rhombohedral Sc4S (R-3m); DFT-PBEsol; density of states within about 0.2 eV of the Fermi level: 1.319 states/eV per atom
monoclinic InGa2As3 (Cc), conduction electrons; HSE06 with spin–orbit coupling; Seebeck coefficient at 600 K (doping 1e+18 per cm³): -220 μV/K; Seebeck coefficient at 600 K (doping 1e+19 per cm³): -81 μV/K
rhombohedral zinc hexafluorotitanate (ZnTiF6) (R-3), at 300 K; DFT-r2SCAN; median free path (heat carriers): 9.0 nm; median speed (heat carriers): 2.7 km/s; median lifetime (heat carriers): 3.3 ps
hexagonal Zr2Ni3Pd6Sn (P6_3/mmc); DFT-r2SCAN; shear modulus: 72 GPa; Young's modulus: 192 GPa
cubic LaNiO3 (Pm-3m); LAK; calculated band gap: 0.00 eV; vs lab value: LaNiO3 (phase not stated): band gap = 0 eV (metallic, no gap)
orthorhombic Ba2SrAlGe2 (Ibam); DFT-r2SCAN; site moments (Ba): 0.08 μB; site moments (Sr): 0.06 μB
tetragonal LaOBr(001)/monoclinic TiS3(001), fit 2; r2SCAN+rVV10 with HSE06 band edges; valence offset (film less substrate): -1.78 eV; conduction offset (film less substrate): 2.15 eV
monoclinic Na6CdSn2 (C2/m); DFT-r2SCAN; nearest neighbours (Cd–Sn): 2.74 Å; nearest neighbours (Na–Sn): 3.17 Å; nearest neighbours (Na–Cd): 3.20 Å; nearest neighbours (Na–Na): 3.21 Å